Computed values

Within r2SCAN, SrCaGe [Pnma] is found to have a r2SCAN E<sub>g</sub> w/o SOC of 0.74 eV.

Within r2SCAN, VNICl<sub>3</sub> [P-1] is found to have a r2SCAN E<sub>g</sub> w/o SOC of 1.30 eV.

Tl2Ag2SnTe4 [Fmm2] was studied in r2SCAN, where its r2SCAN E<sub>g</sub> w/o SOC equals 0.52 eV.

Na<sub>2</sub>PdH<sub>4</sub> [I4/mmm] was studied in r2SCAN, where its r2SCAN E<sub>g</sub> w/o SOC equals 2.53 eV.

Within r2SCAN, C14H16N2O5S [P-1] is found to have a r2SCAN E<sub>g</sub> w/o SOC of 3.17 eV.

CaC2O4N4H6 [P21/c] was studied in r2SCAN, where its r2SCAN E<sub>g</sub> w/o SOC equals 5.30 eV.

KYP<sub>2</sub>O<sub>6</sub> [C2/c] was studied in r2SCAN, where its r2SCAN E<sub>g</sub> w/o SOC equals 5.17 eV.

Within r2SCAN, C<sub>14</sub>H<sub>10</sub>F<sub>3</sub>NO [P-1] is found to have a r2SCAN E<sub>g</sub> w/o SOC of 3.12 eV.

KLuZnS<sub>3</sub> [Cmcm] was studied in r2SCAN, where its r2SCAN E<sub>g</sub> w/o SOC equals 3.10 eV.

Within r2SCAN, AgHgSe [C2/m] is found to have a r2SCAN E<sub>g</sub> w/o SOC of 0.76 eV.

Within r2SCAN, CaP<sub>2</sub>S<sub>6</sub> [C2/c] is found to have a r2SCAN E<sub>g</sub> w/o SOC of 2.43 eV.

NaP7 [I41/acd] was studied in r2SCAN, where its r2SCAN E<sub>g</sub> w/o SOC equals 1.97 eV.

Within r2SCAN, CuPdSbSe<sub>3</sub> [P2<sub>1</sub>2<sub>1</sub>2<sub>1</sub>] is found to have a r2SCAN E<sub>g</sub> w/o SOC of 0.52 eV.

Within r2SCAN, Na2Pb(OH)6 [R-3] is found to have a r2SCAN E<sub>g</sub> w/o SOC of 2.90 eV.

Within r2SCAN, Na<sub>3</sub>MoO<sub>3</sub>F<sub>3</sub> [R3] is found to have a r2SCAN E<sub>g</sub> w/o SOC of 4.43 eV.

Pd<sub>2</sub>V<sub>2</sub>O<sub>7</sub> [C2/c] was studied in r2SCAN, where its r2SCAN E<sub>g</sub> w/o SOC equals 1.23 eV.